| crystal | symmetry | system | method | result | measured |
|---|---|---|---|---|---|
| AcO3Sc | Pnma | - | r2SCAN meta-GGA | mass density 7.64 g cm⁻³; decomposition energy ΔEd (compound minus competing phases) -95 meV per atom; cohesion energy 7.04 eV/atom | - |
| KTaO3 | Pm-3m | -1.5% uniaxial strain along [001] | r2SCAN meta-GGA | mass density 7.049 g cm⁻³; mean NN distance 2.150 Å; minimum first-shell distance around O 1.968 Å; longest O bond length in the first coordination shell 2.003 Å; average Poisson strain 0.237 % | unstrained KTaO3 (perovskite, Pm-3m): density = 6.97 g/cm³ |
| Ac4F2S3 | R-3m | - | r2SCAN+rVV10 | mass density 7.75 g cm⁻³; cohesion energy 5.74 eV/atom; DOS at the Fermi level 0.439 per eV per atom | - |
| H2Pa | I4/mmm | - | r2SCAN meta-GGA | mass density 11.37 g cm⁻³; decomposition energy ΔEd (compound minus competing phases) 66 meV per atom; cohesion energy 3.98 eV/atom; DOS at the Fermi level 0.85 per eV per atom | - |
| Ir2Si2Zr | I4/mmm | - | r2SCAN meta-GGA | mass density 11.42 g cm⁻³; decomposition energy ΔEd (compound minus competing phases) 17 meV per atom; cohesion energy 6.85 eV/atom; DOS at the Fermi level 0.31 per eV per atom | - |
| hcp Mg | P63/mmc | - | DFT (PBEsol) | mass density 1.801 g cm⁻³; mean NN distance 3.154 Å; cell parameter a 3.176 Å; c 5.131 Å; average Mg-site bond length (12 nearest neighbors) 3.165 Å | density = 1.74 g/cm³ (cast), a = 3.209, c = 5.21 Å (298 K) |
| Na2TeO3 | Cmc21 | - | r2SCAN meta-GGA | mass density 3.65 g cm⁻³; decomposition energy ΔEd (compound minus competing phases) 71 meV per atom; cohesion energy 3.71 eV/atom | - |
| Au2TiIn | Fm-3m | - | DFT (PBE) | mass density 12.49 g cm⁻³; decomposition energy ΔEd (compound minus competing phases) 74 meV per atom; cohesion energy 3.72 eV/atom; DOS at the Fermi level 0.53 per eV per atom | - |
| As2Ca2Y | R-3m | - | r2SCAN meta-GGA | mass density 3.30 g cm⁻³; decomposition energy ΔEd (compound minus competing phases) 106 meV per atom; cohesion energy 4.13 eV/atom; DOS at the Fermi level 0.24 per eV per atom | - |
| O5SbV | P21/m | - | r2SCAN+rVV10 | mass density 5.17 g cm⁻³; decomposition energy ΔEd (compound minus competing phases) 120 meV per atom; cohesion energy 5.03 eV/atom | - |
| Pb3Sr2 | P4/mbm | - | r2SCAN meta-GGA | mass density 7.58 g cm⁻³; decomposition energy ΔEd (compound minus competing phases) 11 meV per atom; cohesion energy 3.01 eV/atom; DOS at the Fermi level 0.50 per eV per atom | - |
| Cs5(O2)2(OH)3·H2O | P1 | - | r2SCAN meta-GGA | mass density 3.81 g cm⁻³; decomposition energy ΔEd (compound minus competing phases) 27 meV per atom; cohesion energy 3.29 eV/atom | - |
| LuThRh8B8 | P-4m2 | - | r2SCAN meta-GGA | mass density 10.33 g cm⁻³; decomposition energy ΔEd (compound minus competing phases) 39 meV per atom; cohesion energy 6.36 eV/atom; DOS at the Fermi level 0.39 per eV per atom | - |
| ZnC2N4H2 | P21/c | - | r2SCAN+rVV10 | mass density 2.69 g cm⁻³; cohesion energy 4.61 eV/atom | - |
| Co5O8H2 | P2/m | - | r2SCAN+U | mass density 5.53 g cm⁻³; decomposition energy ΔEd (compound minus competing phases) 67 meV per atom | - |
| fairfieldite (Ca2Mn(PO4)2·2H2O) | - | - | r2SCAN+U+rVV10 | mass density 3.16 g cm⁻³; decomposition energy ΔEd (compound minus competing phases) -7 meV per atom | density = 3.095 g/cm³ (fairfieldite, single crystal, X-ray density, X-ray diffraction) |
| GeInRh | P4/nmm | nonmagnetic calculation | r2SCAN+rVV10 | mass density 8.99 g cm⁻³; cohesion energy 4.53 eV/atom; DOS at the Fermi level 0.45 per eV per atom | - |
| Ir2LaSn2 | I4/mmm | - | DFT-LDA | mass density 11.98 g cm⁻³; DOS at the Fermi level 0.42 per eV per atom | - |
| Cs2SiCl6 | Fm-3m | - | r2SCAN+rVV10 | mass density 3.28 g cm⁻³; decomposition energy ΔEd (compound minus competing phases) -15 meV per atom; cohesion energy 3.47 eV/atom | - |
| LaPb2Pd | P4/mmm | - | DFT (PBEsol) | mass density 10.92 g cm⁻³; mean NN distance 3.266 Å; cell parameter a 4.619 Å; c 4.703 Å; average distance between Pb and its 12 nearest neighbours 3.286 Å; average distance between Pd and its 12 nearest neighbours 3.286 Å | - |
| Ag2Br6Ti | R3 | - | r2SCAN+rVV10 | mass density 5.15 g cm⁻³; decomposition energy ΔEd (compound minus competing phases) 36 meV per atom; cohesion energy 3.12 eV/atom | - |
| Cr3HfMgN5 | P21/m | - | r2SCAN meta-GGA | mass density 7.35 g cm⁻³; decomposition energy ΔEd (compound minus competing phases) 9 meV per atom; cohesion energy 5.43 eV/atom | - |
| hexagonal AlO3Y | P63/mmc | - | DFT (PBE) | mass density 4.536 g cm⁻³; mean NN distance 1.946 Å; cell parameter a 3.476 Å; c 11.47 Å; closest interatomic contact involving aluminum 1.820 Å | a = 3.68, c = 10.52 Å ((1,0)-type); AlO3Y (orthorhombic, Pnma): density = 5.35 g/cm³ (single crystal, undoped) |
| CsZn4P3 | P4/mmm | - | r2SCAN+rVV10 | mass density 4.82 g cm⁻³; decomposition energy ΔEd (compound minus competing phases) -50 meV per atom; cohesion energy 2.69 eV/atom | - |
| AsHfS2Sc | Fddd | - | HSE06 hybrid DFT | mass density 5.50 g cm⁻³; decomposition energy ΔEd (compound minus competing phases) 116 meV per atom | - |
| Cs2PoSe2 | Immm | - | r2SCAN meta-GGA | mass density 5.40 g cm⁻³; decomposition energy ΔEd (compound minus competing phases) -72 meV per atom; cohesion energy 2.75 eV/atom | - |
| U2Cu2As3O | P4/nmm | - | r2SCAN+rVV10 | mass density 10.16 g cm⁻³; decomposition energy ΔEd (compound minus competing phases) -18 meV per atom; cohesion energy 5.28 eV/atom; DOS at the Fermi level 0.48 per eV per atom | - |
| antiperovskite CGaMn3 | - | nonmagnetic calculation | r2SCAN meta-GGA | mass density 7.76 g cm⁻³; cohesion energy 3.77 eV/atom; DOS at the Fermi level 1.60 per eV per atom | - |
| CaLiO4P | I-4 | - | r2SCAN+rVV10 | mass density 3.00 g cm⁻³; cohesion energy 5.61 eV/atom | - |
| CdNZr3 | Pm-3m | - | r2SCAN meta-GGA | mass density 7.30 g cm⁻³; decomposition energy ΔEd (compound minus competing phases) 25 meV per atom; cohesion energy 5.48 eV/atom; DOS at the Fermi level 0.52 per eV per atom | - |
| CrS3U | Pnma | - | r2SCAN meta-GGA | mass density 6.48 g cm⁻³; decomposition energy ΔEd (compound minus competing phases) -16 meV per atom; cohesion energy 5.07 eV/atom; DOS at the Fermi level 0.61 per eV per atom | density = 6.5 g/cm³ (ScYS3 type, single crystal, directly measured, not X-ray density) |
| O8PbSi2Zr | P2/c | - | r2SCAN+rVV10 | mass density 5.22 g cm⁻³; cohesion energy 5.86 eV/atom | - |